Formula, Space group, Theory, Remark, Total magnetic moment per formula unit [μB]
tetragonal MgCo₃In₂, P4/mmm, r2SCAN, -, 0.00
hexagonal CaZnOS, P6₃mc, r2SCAN+rVV10, -, 0.00
orthorhombic C₃S₂Cl₄, Cmme, r2SCAN+D4, -, 0.00
hexagonal FeNiP, P6̄2m, r2SCAN, -, 0.00
tetragonal HoMn₂Si₂, I4/mmm, LDA, other calculations of this phase find no net moment, 3.56
trigonal Ca₃Pb₂Bi₂O₁₂, P3̄1c, r2SCAN+rVV10, -, 0.00
rhombohedral KNbI₃Br₃, R3m, r2SCAN+rVV10, -, 0.00
cubic PbMnO₃, -, r2SCAN+rVV10, -, 0.00
orthorhombic Cu₉Al, Pmma, r2SCAN, -, 0.00
orthorhombic MnW₃Fe₂B₄, Amm2, TM, another spin order may be lower, 5.55
CuMnTeO6, C2, r2SCAN+U, -, 2.00
trigonal ZrTiMn₄, P3̄m1, PBE, another spin order may be lower, 2.02